Fm-3m NdTe(100)/I-42d CuInTe2(110), coincidence cell 2 was studied in r²SCAN+rVV10, where its smallest cross-interface atomic separation equals 2.69 angstrom and its interfacial dipole energy equals -1.22 eV.
Within r²SCAN+rVV10, P63/mmc Ti2AlC(0001)/Fm-3m CaF2(111) is found to have a smallest cross-interface atomic separation of 2.23 angstrom and an interfacial dipole energy of 2.43 eV.
Within r²SCAN+rVV10, P6422 TaSi2(0001)/Cmce LaOS(111) is found to have a smallest cross-interface atomic separation of 1.89 angstrom and an interfacial dipole energy of 1.41 eV.
Within r²SCAN+rVV10, Cmcm HfGe2(021)/F-43m GaAs(110) is found to have a smallest cross-interface atomic separation of 2.40 angstrom and an interfacial dipole energy of 0.13 eV.